DFT results

Task: estimate the vdW-DF-cx result for B4In3N4P3 (R3m).
Answer: N(E) within ~0.4 eV of E_F 0.127 states/eV per atom